First-principles data

1. TiAsPO6F2 [P3m1, no. 156]: GGA-PBEsol average ε∞ 3.459, directionally averaged long-wavelength refractive index 1.860, ne − no -0.314